DFT results

SnMgPb₂Te₄ [R3m, #160] by PBEsol → volume of the conventional unit cell (hexagonal axes, Z = 3) 744.1 Å³
Os₃CoLa₂B₄ [C2, #5] by r²SCAN → volume of the conventional unit cell (Z = 2) 296.6 Å³
MoScC₂ [P6₃/mmc, #194] by PET-MAD-S 1.6 (machine-learned potential) → volume of the conventional unit cell (8 atoms) 88.51 Å³
Rb₂SCl₄ [I4/mmm, #139] by MACE-MPA-0+D3(BJ) (machine-learned potential) → volume of the conventional unit cell 462.5 Å³, number of formula units Z 2
ordered In₀.₅Al₀.₂₅Ga₀.₂₅As₀.₇₅Sb₀.₂₅ [Pm, #6] by PET-MAD-S 1.6 (machine-learned potential) → volume of the conventional unit cell 215.7 Å³, number of atoms in the cell 8
CrSb₂ [Pnnm, #58] by r2SCAN+D3 (remark: D3 may have made this false) → volume of the conventional unit cell 136.9 Å³, number of formula units Z 2, volume per atom 22.81 Å³
AuRbI₃ [C2/m, #12] by revTPSS → volume of the conventional unit cell 837.0 Å³, number of atoms in the cell 20
Cu4TiS4 [I-42m] by PET-OMAD-S+D3(BJ) (machine-learned potential) → volume of the conventional unit cell (Z = 2) 288.6 Å³
sulvanite-type TaCu₃Te₄ by HSEsol → volume of the conventional unit cell 206.6 Å³, number of atoms in the cell 8, volume per atom 25.82 Å³
NbZr₂C₂ [C2/m, #12] by r²SCAN → volume of the conventional unit cell 297.2 Å³, number of formula units Z 4
SnClI [Pnma, #62] by rVV10 → volume of the conventional unit cell 383.0 Å³, number of atoms in the cell 12
CsRb3Cu2P2 [Pm] by r²SCAN → volume of the conventional unit cell (8 atoms) 241.9 Å³
Fe₃Ti₃C [P4/nmm, #129] by r²SCAN → volume of the conventional unit cell (Z = 2) 175.0 Å³
NaBH₄ [P4₂/nmc, #137] by r2SCAN+rVV10 → volume of the conventional unit cell (Z = 2) 104.6 Å³
Ni₄Zr₃Si₄ [Immm, #71] by r²SCAN → volume of the conventional unit cell 311.3 Å³, number of formula units Z 2
BiCsF₄ [R3̄m, #166] by PBEsol → volume of the conventional unit cell (hexagonal axes, 18 atoms) 351.5 Å³
Al₇InN₂As₆ [Pmm2, #25] by r²SCAN → volume of the conventional unit cell 315.2 Å³, number of formula units Z 1
fergusonite YNbO4 [C2/c] by PET-OMat-S (machine-learned potential) → volume of the conventional unit cell (Z = 4) 305.0 Å³
PdCuSc₃ [P2/m, #10] by PBEsol → volume of the conventional unit cell 196.1 Å³, number of atoms in the cell 10
In₂AgLi₂ [R3m, #160] by PBE → volume of the conventional unit cell (hexagonal axes) 295.3 Å³, number of formula units Z 3
K2NiF4-type MgK₂F₄ by r²SCAN → volume of the conventional unit cell (Z = 2) 205.8 Å³
La₂CaAs₂ [P4/mbm, #127] by r²SCAN → volume of the conventional unit cell 279.5 Å³, number of atoms in the cell 10, volume per atom 27.95 Å³
Sc5Rh6Ga [Immm] by MACE-MPA-0 (machine-learned potential) → volume of the conventional unit cell (Z = 2) 388.4 Å³
Al₂GaTi₃ [Cmmm, #65] by r²SCAN → volume of the conventional unit cell 189.9 Å³, number of atoms in the cell 12
NiSi2 [Fm-3m] by r²SCAN → volume of the conventional unit cell (12 atoms) 155.9 Å³, volume per atom 12.99 Å³
MgZn2O3 [P3m1] by r²SCAN → volume of the conventional unit cell (6 atoms) 70.80 Å³
Cd2SSe [R3m] by LDA → volume of the conventional unit cell (hexagonal axes) 311.1 Å³, number of formula units Z 3
CrPtGa [Cm] by r²SCAN → volume of the conventional unit cell (Z = 4) 175.1 Å³
Pt₈Co [I4/mmm, #139] by r²SCAN → volume of the conventional unit cell (Z = 2) 269.0 Å³
Hg₂AgHf₄N₂ [P2/m, #10] by r²SCAN → volume of the conventional unit cell 303.3 Å³, number of formula units Z 2
SnMgLi₂Te₄ [I4̄2m, #121] by r2SCAN+rVV10 → volume of the conventional unit cell 513.8 Å³, number of atoms in the cell 16
Mn₇Y₈CaO₂₄ [P1̄, #2] by r2SCAN+U → volume of the conventional unit cell 460.8 Å³, number of atoms in the cell 40